Within SevenNet-0 (machine-learned potential), Ga$_3$Cd$_3$Si$_2$SbO$_{14}$ in No. 150 is found to have a conventional cell volume of 288.8 Å³ and a number of atoms in the cell of 23.
Within optB86b-vdW, NiZnGa2 in P-3m1 is found to have a unit cell volume of 63.84 Å³ and a number of formula units Z of 1.